{"formula": "KNaSO4", "sg": "P-3m1", "case": "electrons", "xc": "HSE06 + SOC", "Seebeck coefficient (1e+18 cm⁻³ doping, 300 K) [μV/K]": -413, "Seebeck coefficient (1e+19 cm⁻³ doping, 300 K) [μV/K]": -222, "Seebeck coefficient (1e+20 cm⁻³ doping, 300 K) [μV/K]": -73}
{"formula": "Cu₂SiSe₃", "sg": "Cmc2₁, #36", "case": "valence-band holes", "xc": "r²SCAN + SOC", "remark": "The undoped crystal's own electrons and holes change the coefficient by 10 μV/K or more up to 10¹⁸ per cm³ at 900 K, and the second set's often at heavier doping and lower temperature too. Those values hang on the gap, and on giving electrons and holes the same relaxation time. r2SCAN usually makes a gap too narrow. HSE06 gives these bands a gap of 1.68 eV", "Seebeck coefficient (1e+18 cm⁻³ doping, 300 K) [μV/K]": 541, "Seebeck coefficient (1e+19 cm⁻³ doping, 300 K) [μV/K]": 346, "Seebeck coefficient (1e+20 cm⁻³ doping, 300 K) [μV/K]": 175, "Seebeck coefficient (1e+21 cm⁻³ doping, 300 K) [μV/K]": 70}
{"formula": "zinc diselenite (ZnSe₂O₅)", "sg": "Pbcn, #60", "case": "valence-band holes", "xc": "HSE06 + SOC", "Seebeck coefficient (1e+18 cm⁻³ doping, 300 K) [μV/K]": 546, "Seebeck coefficient (1e+19 cm⁻³ doping, 300 K) [μV/K]": 349, "Seebeck coefficient (1e+20 cm⁻³ doping, 300 K) [μV/K]": 165, "Seebeck coefficient (1e+21 cm⁻³ doping, 300 K) [μV/K]": 47}
{"formula": "C₁₆H₁₄K₂N₆O₅", "sg": "C2, #5", "case": "electron transport", "xc": "r²SCAN + SOC", "remark": "The electrons are so heavy that they may hop rather than move in bands, which the calculation assumes", "Seebeck coefficient (1e+18 cm⁻³ doping, 300 K) [μV/K]": -620, "Seebeck coefficient (1e+19 cm⁻³ doping, 300 K) [μV/K]": -421, "Seebeck coefficient (1e+20 cm⁻³ doping, 300 K) [μV/K]": -224, "Seebeck coefficient (1e+21 cm⁻³ doping, 300 K) [μV/K]": -45}
{"formula": "weberite (Na₂MgAlF₇)", "case": "electron transport", "xc": "HSE06 + SOC", "Seebeck coefficient (1e+18 cm⁻³ doping, 300 K) [μV/K]": -422, "Seebeck coefficient (1e+19 cm⁻³ doping, 300 K) [μV/K]": -230, "Seebeck coefficient (1e+20 cm⁻³ doping, 300 K) [μV/K]": -77}
{"formula": "Ca₅Ga₂Sb₆", "sg": "Pbam, #55", "case": "valence-band holes", "xc": "r²SCAN + SOC", "remark": "The undoped crystal's own electrons and holes change the coefficient by 10 μV/K or more up to 10¹⁹ per cm³ at 300 K, up to 10²⁰ at 600 K and up to 10²⁰ at 900 K, and the second set's often at heavier doping and lower temperature too. Those values, of which some even have their sign reversed, hang on the gap, and on giving electrons and holes the same relaxation time. r2SCAN usually makes a gap too narrow. HSE06 gives these bands a gap of 0.30 eV", "Seebeck coefficient (1e+18 cm⁻³ doping, 300 K) [μV/K]": 2, "Seebeck coefficient (1e+19 cm⁻³ doping, 300 K) [μV/K]": 212, "Seebeck coefficient (1e+20 cm⁻³ doping, 300 K) [μV/K]": 130, "Seebeck coefficient (1e+21 cm⁻³ doping, 300 K) [μV/K]": 7}
{"formula": "CaAg₂PdF₆", "sg": "C2/m, #12", "case": "valence-band holes", "xc": "r²SCAN + SOC", "remark": "The undoped crystal's own electrons and holes change the coefficient by 10 μV/K or more up to 10¹⁸ per cm³ at 900 K, and the second set's often at heavier doping and lower temperature too. Those values hang on the gap, and on giving electrons and holes the same relaxation time. r2SCAN usually makes a gap too narrow. HSE06 gives these bands a gap of 3.35 eV; The holes are so heavy that they may hop rather than move in bands, which the calculation assumes", "Seebeck coefficient (1e+18 cm⁻³ doping, 300 K) [μV/K]": 780, "Seebeck coefficient (1e+19 cm⁻³ doping, 300 K) [μV/K]": 582, "Seebeck coefficient (1e+20 cm⁻³ doping, 300 K) [μV/K]": 383, "Seebeck coefficient (1e+21 cm⁻³ doping, 300 K) [μV/K]": 182}
{"formula": "cubic Ca2Sn", "sg": "Fm-3m", "case": "holes", "xc": "r²SCAN + SOC", "remark": "The undoped crystal's own electrons and holes change the coefficient by 10 μV/K or more up to 10¹⁸ per cm³ at 600 K and up to 10²⁰ at 900 K, and the second set's often at heavier doping and lower temperature too. Those values, of which some even have their sign reversed, hang on the gap, and on giving electrons and holes the same relaxation time. r2SCAN usually makes a gap too narrow. HSE06 gives these bands a gap of 0.93 eV", "Seebeck coefficient (1e+18 cm⁻³ doping, 300 K) [μV/K]": 700, "Seebeck coefficient (1e+19 cm⁻³ doping, 300 K) [μV/K]": 502, "Seebeck coefficient (1e+20 cm⁻³ doping, 300 K) [μV/K]": 313, "Seebeck coefficient (1e+21 cm⁻³ doping, 300 K) [μV/K]": 174}
{"formula": "ZrAsO₄", "sg": "Cm, #8", "case": "valence-band holes", "xc": "HSE06 + SOC", "Seebeck coefficient (1e+18 cm⁻³ doping, 300 K) [μV/K]": 710, "Seebeck coefficient (1e+19 cm⁻³ doping, 300 K) [μV/K]": 512, "Seebeck coefficient (1e+20 cm⁻³ doping, 300 K) [μV/K]": 315, "Seebeck coefficient (1e+21 cm⁻³ doping, 300 K) [μV/K]": 129}
{"formula": "AuSeO3", "sg": "P-1", "case": "holes", "xc": "HSE06 + SOC", "Seebeck coefficient (1e+18 cm⁻³ doping, 300 K) [μV/K]": 664, "Seebeck coefficient (1e+19 cm⁻³ doping, 300 K) [μV/K]": 466, "Seebeck coefficient (1e+20 cm⁻³ doping, 300 K) [μV/K]": 268, "Seebeck coefficient (1e+21 cm⁻³ doping, 300 K) [μV/K]": 87}
{"formula": "Ba₂Ag₂TeSF₂", "sg": "P4mm, #99", "case": "valence-band holes", "xc": "HSE06 + SOC", "Seebeck coefficient (1e+18 cm⁻³ doping, 300 K) [μV/K]": 502, "Seebeck coefficient (1e+19 cm⁻³ doping, 300 K) [μV/K]": 305, "Seebeck coefficient (1e+20 cm⁻³ doping, 300 K) [μV/K]": 118, "Seebeck coefficient (1e+21 cm⁻³ doping, 300 K) [μV/K]": 44}
{"formula": "AgBiZrS₄", "sg": "Imma, #74", "case": "valence-band holes", "xc": "r²SCAN + SOC", "remark": "The undoped crystal's own electrons and holes change the coefficient by 10 μV/K or more up to 10¹⁸ per cm³ at 900 K, and the second set's often at heavier doping and lower temperature too. Those values hang on the gap, and on giving electrons and holes the same relaxation time. r2SCAN usually makes a gap too narrow. HSE06 gives these bands a gap of 1.32 eV", "Seebeck coefficient (1e+18 cm⁻³ doping, 300 K) [μV/K]": 498, "Seebeck coefficient (1e+19 cm⁻³ doping, 300 K) [μV/K]": 307, "Seebeck coefficient (1e+20 cm⁻³ doping, 300 K) [μV/K]": 144, "Seebeck coefficient (1e+21 cm⁻³ doping, 300 K) [μV/K]": 35}
{"formula": "scandium vanadate (ScVO₄)", "sg": "P2/c, #13", "case": "valence-band holes", "xc": "r²SCAN + SOC", "Seebeck coefficient (1e+18 cm⁻³ doping, 300 K) [μV/K]": 621, "Seebeck coefficient (1e+19 cm⁻³ doping, 300 K) [μV/K]": 423, "Seebeck coefficient (1e+20 cm⁻³ doping, 300 K) [μV/K]": 233, "Seebeck coefficient (1e+21 cm⁻³ doping, 300 K) [μV/K]": 77}
{"formula": "GaAl7N8", "sg": "Cm", "case": "electrons", "xc": "r²SCAN + SOC", "Seebeck coefficient (1e+18 cm⁻³ doping, 300 K) [μV/K]": -340, "Seebeck coefficient (1e+19 cm⁻³ doping, 300 K) [μV/K]": -157, "Seebeck coefficient (1e+20 cm⁻³ doping, 300 K) [μV/K]": -43}
{"formula": "Mg₂InTaO₆", "sg": "R3, #146", "case": "valence-band holes", "xc": "r²SCAN + SOC", "Seebeck coefficient (1e+18 cm⁻³ doping, 300 K) [μV/K]": 724, "Seebeck coefficient (1e+19 cm⁻³ doping, 300 K) [μV/K]": 526, "Seebeck coefficient (1e+20 cm⁻³ doping, 300 K) [μV/K]": 333, "Seebeck coefficient (1e+21 cm⁻³ doping, 300 K) [μV/K]": 167}
{"formula": "ZnBeSi₂N₄", "sg": "I-4, #82", "case": "electron transport", "xc": "HSE06 + SOC", "Seebeck coefficient (1e+18 cm⁻³ doping, 300 K) [μV/K]": -386, "Seebeck coefficient (1e+19 cm⁻³ doping, 300 K) [μV/K]": -197, "Seebeck coefficient (1e+20 cm⁻³ doping, 300 K) [μV/K]": -59}
{"formula": "CuScSeS", "sg": "C2/m, #12", "case": "valence-band holes", "xc": "r²SCAN + SOC", "remark": "The undoped crystal's own electrons and holes change the coefficient by 10 μV/K or more up to 10¹⁸ per cm³ at 900 K, and the second set's often at heavier doping and lower temperature too. Those values hang on the gap, and on giving electrons and holes the same relaxation time. r2SCAN usually makes a gap too narrow. HSE06 gives these bands a gap of 1.63 eV", "Seebeck coefficient (1e+18 cm⁻³ doping, 300 K) [μV/K]": 403, "Seebeck coefficient (1e+19 cm⁻³ doping, 300 K) [μV/K]": 215, "Seebeck coefficient (1e+20 cm⁻³ doping, 300 K) [μV/K]": 91, "Seebeck coefficient (1e+21 cm⁻³ doping, 300 K) [μV/K]": 61}
{"formula": "strontium orthoborate (Sr₃(BO₃)₂)", "sg": "R-3c, #167", "case": "valence-band holes", "xc": "r²SCAN + SOC", "Seebeck coefficient (1e+18 cm⁻³ doping, 300 K) [μV/K]": 706, "Seebeck coefficient (1e+19 cm⁻³ doping, 300 K) [μV/K]": 508, "Seebeck coefficient (1e+20 cm⁻³ doping, 300 K) [μV/K]": 311, "Seebeck coefficient (1e+21 cm⁻³ doping, 300 K) [μV/K]": 130}
{"formula": "magnesium tetrachloroaluminate (MgAl₂Cl₈)", "sg": "C2/c, #15", "case": "valence-band holes", "xc": "r²SCAN + SOC", "remark": "The holes are so heavy that they may hop rather than move in bands, which the calculation assumes", "Seebeck coefficient (1e+18 cm⁻³ doping, 300 K) [μV/K]": 751, "Seebeck coefficient (1e+19 cm⁻³ doping, 300 K) [μV/K]": 552, "Seebeck coefficient (1e+20 cm⁻³ doping, 300 K) [μV/K]": 354, "Seebeck coefficient (1e+21 cm⁻³ doping, 300 K) [μV/K]": 158}
{"formula": "HgCdOSe", "sg": "Pca2₁, #29", "case": "electron transport", "xc": "r²SCAN + SOC", "remark": "The undoped crystal's own electrons and holes change the coefficient by 10 μV/K or more up to 10¹⁸ per cm³ at 300 K, up to 10¹⁹ at 600 K and up to 10¹⁹ at 900 K, and the second set's often at heavier doping and lower temperature too. Those values hang on the overlap, and on giving electrons and holes the same relaxation time. r2SCAN can close a real gap. HSE06 gives these bands a gap of 0.16 eV", "Seebeck coefficient (1e+18 cm⁻³ doping, 300 K) [μV/K]": -39, "Seebeck coefficient (1e+19 cm⁻³ doping, 300 K) [μV/K]": -44, "Seebeck coefficient (1e+20 cm⁻³ doping, 300 K) [μV/K]": -20}
{"formula": "ordered AgTe₀.₅S₀.₅", "sg": "Cmc2₁, #36", "case": "valence-band holes", "xc": "HSE06 + SOC", "Seebeck coefficient (1e+18 cm⁻³ doping, 300 K) [μV/K]": -29, "Seebeck coefficient (1e+19 cm⁻³ doping, 300 K) [μV/K]": -22, "Seebeck coefficient (1e+20 cm⁻³ doping, 300 K) [μV/K]": 37, "Seebeck coefficient (1e+21 cm⁻³ doping, 300 K) [μV/K]": 16}
{"formula": "cesium tetrafluoroberyllate (Cs₂BeF₄)", "sg": "Pnma, #62", "case": "electron transport", "xc": "r²SCAN + SOC", "Seebeck coefficient (1e+18 cm⁻³ doping, 300 K) [μV/K]": -393, "Seebeck coefficient (1e+19 cm⁻³ doping, 300 K) [μV/K]": -203, "Seebeck coefficient (1e+20 cm⁻³ doping, 300 K) [μV/K]": -63}
{"formula": "magnesium niobate (MgNb₂O₆)", "sg": "C2/m, #12", "case": "valence-band holes", "xc": "HSE06 + SOC", "Seebeck coefficient (1e+18 cm⁻³ doping, 300 K) [μV/K]": 742, "Seebeck coefficient (1e+19 cm⁻³ doping, 300 K) [μV/K]": 544, "Seebeck coefficient (1e+20 cm⁻³ doping, 300 K) [μV/K]": 347, "Seebeck coefficient (1e+21 cm⁻³ doping, 300 K) [μV/K]": 163}
{"formula": "NaAlGe", "sg": "P4/nmm", "case": "holes", "xc": "HSE06 + SOC", "Seebeck coefficient (1e+18 cm⁻³ doping, 300 K) [μV/K]": 31, "Seebeck coefficient (1e+19 cm⁻³ doping, 300 K) [μV/K]": 32, "Seebeck coefficient (1e+20 cm⁻³ doping, 300 K) [μV/K]": 41, "Seebeck coefficient (1e+21 cm⁻³ doping, 300 K) [μV/K]": 33}